r2SCAN predicts that orthorhombic Ga₂GeO₄F₂ (space group Pnma, #62) has an electron effective mass m_e* along the b direction of 0.34 m0, an electron effective mass along the a axis of 0.35 m0 and an electron effective mass m_e* along the c direction of 0.35 m0.
HISS gives the monoclinic Co₂Pt₂Cu₃(001) surface (space group C2/m, #12) (t_film = 11.9 Å) a magnetic moment per atom of 0.75 μB/atom.
r2SCAN predicts that tetragonal SnMoO₄ (space group I4₁md, #109) has a per-atom electron population of the occupied Sn(5s) states of 0.6, a normalized first moment of the occupied Sn 5s projected density of states about E_F of -8.67 eV, a per-atom electron population of the occupied Sn(5p) states of 0.9, a normalized first moment of the occupied Sn 5p projected density of states about E_F of -6.47 eV, a per-atom electron population of the occupied Mo(4d) states of 3.8 and a normalized first moment of the occupied Mo 4d projected density of states about E_F of -4.00 eV.
SevenNet-0 (machine-learned potential) gives trigonal La₃LuSc₂O₉ (space group P3m1, #156) a lowest zone-centre optic mode frequency (negative when imaginary) of 40.36 cm^-1.
r2SCAN predicts that tetragonal La₂Pd₃AgGa₄ (space group P4̄m2, #115) has an ε_1 at 633 nm of -9.2 and an imaginary dielectric function ε_2(633 nm) of 14.
r2SCAN predicts that orthorhombic CsGd₂F₇ (space group Cmmm, #65) has an energy separation to the next valence band of the same spin of 0.00 eV.
r2SCAN gives SrCa2S3 (space group Immm) a m_e* (DOS) of 1.1 m0, a N_c at 300 K of 2.8e+19 per cm³, a spacing of the two lowest CBs of 0.66 eV, an effective hole mass of 0.91 m0, a hole DOS mass m_dh of 1.5 m0 and a N_v at 300 K of 4.8e+19 per cm³.
HSE06 predicts that trigonal MgLaNi₂Sb₂ (space group P3̄m1, #164) has a C33 of 133.7 GPa, a C44 of 42.19 GPa, a Poisson's ratio (Hill) of 0.298, a polycrystalline P-wave velocity of 4.570 km/s, a transverse acoustic velocity v_T in polycrystalline form of 2.452 km/s and an elastic-constant Debye temperature T_D of 300.2 K.